{"compound": "Pd₂CoNiO₄", "space_group": "P2/m, No. 10", "method": "GGA-PBEsol", "conventional cell volume (Z = 1) [Å³]": 82.09}
{"compound": "Sr₂Y₂O₅", "space_group": "P2₁/m, No. 11", "method": "r2SCAN meta-GGA", "conventional cell volume (Z = 4) [Å³]": 553.7, "volume per atom [Å³]": 15.38}
{"compound": "Sc₁₀CoRu", "space_group": "P1̄, No. 2", "method": "HSE06 hybrid DFT", "conventional cell volume [Å³]": 268.7, "number of formula units Z": 1}
{"compound": "Ti₃OsB₄", "space_group": "Pmmm, No. 47", "method": "r2SCAN meta-GGA", "conventional cell volume [Å³]": 80.24, "number of atoms in the cell": 8}
{"compound": "TiPt₂O₆", "space_group": "P3̄1m, No. 162", "method": "SCAN", "conventional cell volume [Å³]": 94.33, "number of atoms in the cell": 9}
{"compound": "Zr₄Co₄BiSb₃", "space_group": "P4̄3m, No. 215", "method": "RPBE", "conventional cell volume (Z = 1) [Å³]": 236.3}
{"compound": "LiAsTeO₆", "space_group": "P4₂nm, No. 102", "method": "r2SCAN+rVV10", "conventional cell volume [Å³]": 174.6, "number of formula units Z": 2}
{"compound": "LaTh₃Zn₂", "space_group": "Fmm2, No. 42", "method": "r2SCAN meta-GGA", "conventional cell volume [Å³]": 653.3, "number of atoms in the cell": 24}
{"compound": "Li₂Ti₃VO₈", "space_group": "P4₃32, No. 212", "method": "GGA-PBEsol", "remark": "not the ground state", "conventional cell volume [Å³]": 572.5, "number of atoms in the cell": 56}
{"compound": "Ti₄SnV₂O₁₅", "space_group": "C2/c, No. 15", "method": "r2SCAN+U", "conventional cell volume (88 atoms) [Å³]": 939.0, "volume per atom [Å³]": 10.67}
{"compound": "ordered W₀.₇₅Mo₀.₂₅S₁.₇₅Se₀.₂₅", "space_group": "P3m1, No. 156", "method": "r2SCAN+D3(BJ)", "conventional cell volume (12 atoms) [Å³]": 218.9}
{"compound": "TiGeSi", "space_group": "C2/c, No. 15", "method": "PET-OMAD-S (machine-learned potential)", "conventional cell volume [Å³]": 175.5, "number of atoms in the cell": 12}
{"compound": "SrLaAgGe", "space_group": "F4̄3m, No. 216", "method": "LAK", "conventional cell volume [Å³]": 464.8, "number of formula units Z": 4}
{"compound": "cubic Laves phase ZrFe₂", "method": "GGA-PBE", "conventional cell volume (Z = 8) [Å³]": 347.3}
{"compound": "MgRuGa₂", "space_group": "P2₁/c, No. 14", "method": "r2SCAN meta-GGA", "conventional cell volume (Z = 4) [Å³]": 263.4}
{"compound": "ZrCrPt₆", "space_group": "P4/mmm, No. 123", "method": "r2SCAN meta-GGA", "conventional cell volume [Å³]": 125.1, "number of atoms in the cell": 8}